Formula, Symmetry, Method, Result
C11H9Cl2N3O5, #2, r2SCAN+rVV10, me* (5° from [01−1]) 12 m₀
C6H14Cl4N2Pd, #2, r2SCAN+rVV10, electron effective mass along [1−10] 1.5 m₀
TlGeVI6, #149, r2SCAN+U+rVV10, me* in the ab plane 3.3 m₀; conduction-band effective mass along c 12 m₀
CuScS2, #160, r2SCAN, me* in the ab plane 0.65 m₀; conduction-band effective mass along c 1.7 m₀